BePbS$_{2}$ [C2/m] by r²SCAN (remark: doubtful: it relaxed to a cell whose proportions differ from the given one's by over 8%) => conventional cell volume (24 atoms) 550.6 Å³
Ta$_{2}$CSi [R$\bar{3}$m] by PET-OMAD-S (machine-learned potential) => conventional cell volume (hexagonal axes) 164.9 Å³, number of atoms in the cell 12
GaSn$_{2}$Bi [I$\bar{4}$2d] by r2SCAN+rVV10 => conventional cell volume 532.3 Å³, number of formula units Z 4
Rb$_{2}$CrCl$_{4}$F$_{2}$ [Fmmm] by r2SCAN+U+rVV10 => conventional cell volume (Z = 4) 866.2 Å³
BaLa$_{2}$MnSeS$_{4}$ [I4/mcm] by r²SCAN => conventional cell volume 911.2 Å³, number of atoms in the cell 36, volume per atom 25.31 Å³
ScAsSe3 [P21/m] by r²SCAN => conventional cell volume (10 atoms) 248.7 Å³
Na$_{2}$Mn(SO$_{4}$)$_{2}$ [C2/c] by r2SCAN+U => conventional cell volume 634.4 Å³, number of formula units Z 4, volume per atom 12.20 Å³
CuGaMo$_{2}$O$_{8}$ [C2/c] by r²SCAN => conventional cell volume 508.8 Å³, number of atoms in the cell 48
ZnHgO2 [R-3m] by HSE => conventional cell volume (hexagonal axes, 12 atoms) 164.0 Å³
Fe$_{2}$MoO$_{6}$ [P$\bar{1}$] by r2SCAN+U => conventional cell volume 232.0 Å³, number of formula units Z 2
cubic ScPb2TaO6 [Fm-3m] by GGA-PBEsol => conventional cell volume (40 atoms) 531.5 Å³, volume per atom 13.29 Å³
lead dioxide (PbO$_{2}$) [Pnnm] by CAM-B3LYP => conventional cell volume (Z = 2) 82.90 Å³